DFT results

| crystal | symmetry | system | functional | calculated bandgap energy [eV] |
|---|---|---|---|---|
| C₂₀H₁₄S₂ | #14 | under 3 GPa pressure | TASK | 1.24 |